Computed values

| Crystal | Symmetry | Method | Result | experimental value |
|---|---|---|---|---|
| MoOF | P3m1, no. 156 | r2SCAN+U+rVV10 and HSE06 | electronic permittivity 4.24; ionic permittivity 3.61; refractive index 2.06; birefringence 0.363; reflectance below the gap 0.120; electronic polarisability 4.72 Å³ per formula unit | - |
| ScTaSi2O8 | I-4m2, no. 119 | HSE06 | electronic permittivity 3.81; refractive index 1.95; birefringence 0.064; reflectance below the gap 0.104; electronic polarisability 14.4 Å³ per formula unit | - |
| iodopyromorphite (Pb5(PO4)3I) | - | HSE06 | electronic permittivity 4.22; refractive index 2.05; birefringence 0.031; reflectance below the gap 0.119; electronic polarisability 41.8 Å³ per formula unit | - |
| Na9Be3B10O21(BO3) | R3, no. 146 | r2SCAN | electronic permittivity 2.26; lowest optical vibration at Γ 50 cm⁻¹; highest vibration at Γ, with the longitudinal shift 1439 cm⁻¹; mean frequency of the polar vibrations 119 cm⁻¹ | - |
| Ba2SmInSe5 | Cmc21 | r2SCAN and r2SCAN+rVV10 | electronic permittivity 6.21; ionic permittivity 7.19; refractive index 2.49; birefringence 0.099; reflectance below the gap 0.182; electronic polarisability 41.0 Å³ per formula unit | - |
| Pb2MoO5 | C2/m | HSE06 | electronic permittivity 4.19; refractive index 2.05; birefringence 0.111; reflectance below the gap 0.118; electronic polarisability 17.2 Å³ per formula unit | refractive index 2.18 (single crystal, at 633 nm) |
| SrAlB3O7 | Cmme, no. 67 | HSE06 | electronic permittivity 2.96; refractive index 1.72; birefringence 0.010; reflectance below the gap 0.070; electronic polarisability 9.98 Å³ per formula unit | - |
| Mg2In3TiS8 | R-3m, no. 166 | r2SCAN and HSE06 | electronic permittivity 5.72; ionic permittivity 6.13; refractive index 2.39; birefringence 0.081; reflectance below the gap 0.168; electronic polarisability 44.8 Å³ per formula unit | - |
| Ca2VO4Cl | Pbcm, no. 57 | r2SCAN | electronic permittivity 3.34; ionic permittivity 6.47; refractive index 1.83; birefringence 0.028; reflectance below the gap 0.086; electronic polarisability 12.9 Å³ per formula unit | - |
| vanadium pentoxide (V2O5) | P4/n, no. 85 | HSEsol | electronic permittivity 4.65; lowest optical vibration at Γ 85 cm⁻¹; highest vibration at Γ, with the longitudinal shift 1142 cm⁻¹; largest principal Born charge of V 7.89 e; largest principal refractive index 2.28 | V2O5 (Pmmn): electronic permittivity 4 |
| potassium trimolybdate (K2Mo3O10) | C2/c, no. 15 | HSE06 | electronic permittivity 3.03; refractive index 1.74; birefringence 0.076; reflectance below the gap 0.073; electronic polarisability 23.5 Å³ per formula unit | - |